When baddeleyite-type HfO₂ is calculated with r2SCAN, quasi-harmonic to first order, the r²SCAN orientation-averaged coefficient of linear thermal expansion at 300 K is 5.7 ppm/°C, the average linear thermal expansion coefficient from 300 to 1000 K calculated with r2SCAN is 6.9 ppm/°C, the average Grüneisen parameter at 300 K (r2SCAN) is 1.27, the r2SCAN thermal pressure coefficient at 300 K is 3.43 MPa/K, the α_a (300 K, r2SCAN) is 5.5 ppm/°C and the linear thermal expansion coefficient along the b axis at 300 K (r2SCAN) is 1.9 ppm/°C. Measurements on it find a linear thermal expansion coefficient of 6.1 10⁻⁶/K (monoclinic).